Calculated properties

Within r²SCAN+rVV10, BaLaBi (I4/mmm) is found to have an energy above hull of 24 meV/atom, a cohesive energy of 3.96 eV/atom, a states at Fermi level of 0.87 per eV per atom, an unenhanced Sommerfeld coefficient of 6.15 mJ/(mol K²), a density of 6.81 g/cm³ and a formation energy with spin-orbit coupling of -0.946 eV/atom. Within r²SCAN, quasi-harmonic to first order, at constant pressure, with the electrons' part, if any, Al16SiAs15 (No. 217) is found to have a heat capacity at constant pressure at 300 K by r2SCAN of 710 J/(mol K).